Computed values

1. PdIrLa (Imma, No. 74): r²SCAN+SOC (remark: doubtful: it includes the strain energy of another functional's geometry) E_form -0.76 eV/atom
2. C10H12ClN3O (P-1, No. 2): r²SCAN+rVV10 E_form -0.23 eV/atom
3. AlCu3Se4 (I-42m, No. 121): DFT-r2SCAN E_form -0.48 eV/atom
4. V2PdO6 (C2/c, No. 15): DFT-r2SCAN E_form -2.04 eV/atom
5. MoHfC2 (P63/mmc, No. 194): SG4 E_form -0.66 eV/atom
6. Os2NaCs3O8 (P-3m1, No. 164): DFT-r2SCAN E_form -1.50 eV/atom
7. ordered Sr0.5Ca0.5Pd (P4/mmm, No. 123): DFT-r2SCAN E_form -0.57 eV/atom
8. ZnHgTe2 (P3m1): r²SCAN+SOC E_form -0.36 eV/atom
9. La4SnP2 (I-42d): r²SCAN+rVV10 E_form -1.30 eV/atom
10. wolframite TaInO4: LAK E_form -2.75 eV/atom
11. CsLa2NaTe4 (P2/m, No. 10): vdW-DF3-opt2 E_form -1.44 eV/atom
12. Pd4AuDy (F-43m, No. 216): DFT-r2SCAN E_form -0.52 eV/atom